- Pt3NiGe4 [Pm]: r2SCAN+rVV10 cell volume V (8 atoms) 124.0 Å³
- SrMg2Cu [R3m, No. 160]: PBEsol unit cell volume (hexagonal axes, 12 atoms) 314.5 Å³, volume per atom 26.21 Å³
- BaRuO4 [P2_1/c, No. 14]: r2SCAN volume of the unit cell (24 atoms) 413.8 Å³
- In3GaN4 [P3m1]: PBEsol unit cell volume 115.7 Å³, number of formula units Z 1, volume per atom 14.47 Å³
- lutetium nickel borocarbide (LuNi2B2C) [I4/mmm, No. 139]: MACE-MPA-0 (machine-learned potential) cell volume (Z = 2) 126.2 Å³, volume per atom 10.52 Å³
- Cu3Bi [I4/mmm, No. 139]: r2SCAN cell volume (8 atoms) 125.7 Å³, volume per atom 15.72 Å³
- CdZn4S2Se3 [R3m]: HSE06 unit cell volume (hexagonal axes) 688.5 Å³, number of formula units Z 3, volume per atom 22.95 Å³
- KBaHgSb [F-43m, No. 216]: r2SCAN unit cell volume (Z = 4) 575.0 Å³
- Mg2ZnCd5O8 [Pm]: MACE-MPA-0+D3(BJ) (machine-learned potential) unit cell volume 235.5 Å³, number of atoms in the cell 16
- scacchite (manganous chloride) [R-3m, No. 166]: MS2 unit cell volume (hexagonal axes, Z = 3) 217.7 Å³
- La3AuCu2 [P4/mmm]: r2SCAN unit cell volume 151.1 Å³, number of formula units Z 1
- HfIrSi [Pnma, No. 62]: r2SCAN conventional cell volume 188.3 Å³, number of formula units Z 4
- W3B2 [P4/mbm, No. 127]: r2SCAN unit-cell volume 114.8 Å³, number of atoms in the cell 10, volume per atom 11.48 Å³
- KZnAs [P-6m2, No. 187]: PBE cell volume 82.38 Å³, number of atoms in the cell 3
- YCu2As2 [P-3m1, No. 164]: PBEsol cell volume V (5 atoms) 90.24 Å³
- AgIn3As2Te2 [Fmm2]: r2SCANh unit cell volume (Z = 4) 994.2 Å³
- C20H20F6O4PS12 [P-1, No. 2]: r2SCAN+D3(BJ) volume of the conventional unit cell (63 atoms) 736.9 Å³, volume per atom 11.70 Å³
- HfSnO4 [P2/c, No. 13]: PBEsol cell volume (12 atoms) 144.9 Å³
- Zr3S5Se [R3, No. 146]: HSE06+D3(BJ) volume of the conventional unit cell (hexagonal axes, Z = 3) 589.3 Å³
- LiSn [Pmma]: r2SCAN+rVV10 unit cell volume (4 atoms) 81.00 Å³
- Hf3Zr2N5 [Immm, No. 71]: PET-OMAD-S (machine-learned potential) cell volume 230.6 Å³, number of formula units Z 2
- FeScAlCrTe6 [P21/m]: r2SCAN+rVV10 volume of the conventional unit cell 1210 Å³, number of atoms in the cell 40
- HgP2 [I4_122, No. 98]: PBEsol volume of the unit cell 262.2 Å³, number of formula units Z 4
- Ta3NbSn8 [P422, No. 89]: PBEsol volume of the conventional unit cell 261.8 Å³, number of formula units Z 1
- AuLaO2 [R-3m, No. 166]: PET-OMAD-S (machine-learned potential) unit-cell volume (hexagonal axes, 12 atoms) 227.0 Å³
- Sc3InN4 [R-3m, No. 166]: PET-OMat-S+D3(BJ) (machine-learned potential) conventional cell volume (hexagonal axes) 278.2 Å³, number of formula units Z 3
- α-Hg2Te2O7: r2SCAN conventional cell volume 1205 Å³, number of atoms in the cell 88, volume per atom 13.69 Å³
- MgBeTe2 [R3m, No. 160]: r2SCAN+rVV10 unit cell volume (hexagonal axes, Z = 3) 332.0 Å³
- AgTaO3 [R-3c]: MACE-MPA-0 (machine-learned potential) volume of the unit cell (hexagonal axes) 375.2 Å³, number of atoms in the cell 30
- PtPdTe4 [P2_1/c, No. 14]: PBEsol cell volume 285.4 Å³, number of formula units Z 2, volume per atom 23.78 Å³
- EuRu2Ge2 [I4/mmm, No. 139]: SevenNet-0 (machine-learned potential) unit-cell volume 189.4 Å³, number of formula units Z 2
- ordered Hg0.5Zn0.5Te [P2, No. 3]: MACE-MPA-0 (machine-learned potential) cell volume V 353.7 Å³, number of atoms in the cell 12, volume per atom 29.47 Å³